Cl6 Ni1 Sn1 (P-31c) by r²SCAN+U+rVV10 → nearest-neighbour bond length d(Ni–Cl) 2.41 Å, nearest-neighbour bond length d(Sn–Cl) 2.45 Å
C5H8N4O6 (P-1) by r²SCAN+rVV10 → nearest-neighbour bond length d(H–O) 0.98 Å, nearest-neighbour bond length d(H–N) 1.01 Å, nearest-neighbour bond length d(C–H) 1.08 Å, nearest-neighbour bond length d(C–O) 1.23 Å, nearest-neighbour bond length d(O–N) 1.23 Å, nearest-neighbour bond length d(C–N) 1.31 Å
La2Rh4As3P (P-4m2) by r2SCAN → nearest-neighbour bond length d(Rh–As) 2.40 Å, nearest-neighbour bond length d(Rh–P) 2.40 Å, nearest-neighbour bond length d(La–As) 3.19 Å
Au1 Cl2 F2 Tl1 (C2/c) by r²SCAN+rVV10 → nearest-neighbour bond length d(Au–F) 1.94 Å, nearest-neighbour bond length d(Au–Cl) 2.29 Å, nearest-neighbour bond length d(Tl–F) 2.73 Å
Fe1 Rh3 Zr4 (P4/mmm) by r2SCAN → nearest-neighbour bond length d(Zr–Fe) 2.79 Å, nearest-neighbour bond length d(Zr–Rh) 2.80 Å
Fr2NaMnH6 (P-3m1) by r2SCAN → nearest-neighbour bond length d(Mn–H) 1.68 Å, nearest-neighbour bond length d(Na–H) 2.28 Å, nearest-neighbour bond length d(Fr–H) 3.18 Å
Mg1 Y5 (C2/m) by r2SCAN → nearest-neighbour bond length d(Y–Mg) 3.19 Å
In1 Pd5 (Cmmm) by r2SCAN → distance between nearest palladium atoms 2.76 Å, nearest-neighbour bond length d(Pd–In) 2.79 Å